DFT results

CeHo3S6 in P2_1/m, monoclinic / DFT-r2SCAN / cell volume: 470.2 Å³ / number of atoms in the cell: 20
Zn3Te2Se in Cc / r2SCAN+rVV10 / unit cell volume (Z = 4): 626.9 Å³
titanium dioxide in P2_1/c, monoclinic / DFT-HSE06 / volume of the conventional unit cell: 574.1 Å³ / number of atoms in the cell: 24
Li2Ge2Te3 in R-3m / r2SCAN+rVV10 / unit cell volume (hexagonal axes): 520.8 Å³ / number of formula units Z: 3
MnCo4SiB2 in I4/mcm, tetragonal / DFT-r2SCAN / cell volume: 308.5 Å³ / number of atoms in the cell: 32
ordered Ga0.5Al0.5P in P3m1, trigonal / GFN1-xTB (tight binding) / volume of the conventional unit cell (4 atoms): 87.72 Å³
Fe3Si in Fm-3m / DFT-r2SCAN / cell volume: 177.6 Å³ / number of formula units Z: 4 / volume per atom: 11.10 Å³
Y3NbO7 in C222_1, orthorhombic / DFT-HSE06 / unit-cell volume: 582.6 Å³ / number of formula units Z: 4 / volume per atom: 13.24 Å³
Mg2YbWO6 in R3, rhombohedral / DFT-PBEsol / conventional cell volume (hexagonal axes, Z = 3): 330.9 Å³ / volume per atom: 11.03 Å³
In2AlGaSe4 in C2, monoclinic / DFT (LDA) / cell volume: 406.7 Å³ / number of formula units Z: 2 / volume per atom: 25.42 Å³
Tl2ZnI4 in P2_1, monoclinic / r2SCAN+rVV10 / unit cell volume: 541.9 Å³ / number of formula units Z: 2 / volume per atom: 38.71 Å³
YMgCu4 in F-43m, cubic / DFT-r2SCAN / unit cell volume: 368.4 Å³ / number of formula units Z: 4 / volume per atom: 15.35 Å³
AlIn3PAs2Sb in Amm2, orthorhombic / DFT-r2SCAN / volume of the conventional unit cell: 361.1 Å³ / number of formula units Z: 2 / volume per atom: 22.57 Å³
ZrMnPt2 in I4/mmm, tetragonal / DFT-r2SCAN / cell volume V (Z = 2): 132.1 Å³
ScAlN2 in P3m1 / DFT-PBEsol / unit cell volume: 49.06 Å³ / number of formula units Z: 1 / volume per atom: 12.27 Å³
kesterite-type Cu2ZnSiTe4 / DFT-PBEsol / volume of the unit cell (Z = 2): 415.0 Å³ / volume per atom: 25.94 Å³